{"formula": "PtIr5", "sg": "P4/mmm, #123", "xc": "DFT (PBEsol)", "unit cell volume (6 atoms) [Å³]": 85.30}
{"formula": "C15b SnCu4Mg", "xc": "r²SCAN+rVV10", "unit cell volume [Å³]": 337.3, "number of formula units Z": 4, "volume per atom [Å³]": 14.06}
{"formula": "In4PdRhBa2", "sg": "Amm2, #38", "xc": "r2SCAN meta-GGA", "unit cell volume [Å³]": 426.7, "number of atoms in the cell": 16}
{"formula": "PtZrGe", "sg": "P63mc, #186", "xc": "r²SCAN+SOC", "unit cell volume (Z = 2) [Å³]": 107.7, "volume per atom [Å³]": 17.95}